According to r2SCAN+rVV10, Ag4IBrCl2 in I-4 has an EFG tensor eigenvalue V$_{zz}$ for Br of -1.23 ×10²¹ V/m², an asymmetry parameter of the electric field gradient at Br of 0.00, a magnitude of e²qQ/h at the Br site of 9.21 MHz and a highest NQR transition frequency for Br of 4.60 MHz.